First-principles data

With r²SCAN with HSE06 band edges, we obtain for a gallium-on-beryllium substitution in wurtzite BeSe (in the growth limit that most favours this defect) an E_form (E_F at midgap) of 1.17 eV.
With r2SCAN, we obtain for Sr₄ON₂ (P1̄) a crystallographic density D_x of 4.36 g/cm3, an energy relative to competing phases of 67 meV atom⁻¹ and an energy of cohesion of 4.07 eV per atom.
With r²SCAN+rVV10, we obtain for the rubidium lead palladium bromide Rb₂PbPdBr₆ (Fm3̄m) an electron effective mass of 1.20 m_0.
Calculations on half-Heusler BiPdY (absolute temperature 300 K) with r2SCAN yield a median free path ℓ of the phonons that carry heat of 48 nm, a thermal-conductivity-weighted median phonon group velocity of 2.0 km s⁻¹ and a median τ of heat-carrying phonons of 17 ps.
With r²SCAN+rVV10, we obtain for Rh₂Si₂Se (P2₁) a V/N of 15.7 Å³ per atom.
Calculations on the potassium palladium arsenide K₂PdAs₂ (Cmcm) (absolute temperature 300 K) with r²SCAN+rVV10 yield an upper cut-off frequency enclosing 50% of the integrated spectral thermal conductivity κ(ω) of 26 cm^-1 and an upper cut-off frequency enclosing 90% of the integrated spectral thermal conductivity κ(ω) of 87 cm^-1.
Calculations on the magnesium scandium telluride MgSc₂Te₄ (Fd3̄m) with r²SCAN+rVV10 yield a single-crystal elastic constant C11 of 62.5 GPa, a single-crystal elastic constant C12 of 42.3 GPa and a single-crystal elastic constant C44 of 22.5 GPa.
Calculations on Fm-3m Al(100) on Pm-3m SrTiO3(100) with r²SCAN+rVV10 yield a shortest nearest-neighbour distance across the interface of 1.94 Å and a dipole-induced potential shift at the interface of 0.182 eV.